Simulation summary

| Formula | Symmetry | Theory | Calculated G0W0 band gap without excitonic effects [eV] |
|---|---|---|---|
| monoclinic AuSbSO₂F₆ | P2₁/c, #14 | G₀W₀@r2SCAN, before the exciton | 4.68 |